Computed values

Compound  Space group  Functional  Result
chalcopyrite silver gallium telluride  -  MACE-MPA-0 (machine-learned potential)  conventional cell volume 508.4 Å³; number of formula units Z 4; volume per atom 31.77 Å³
Sr4SbCl5  Immm  PET-OMat-S (machine-learned potential)  volume of the conventional unit cell (20 atoms) 668.9 Å³; volume per atom 33.44 Å³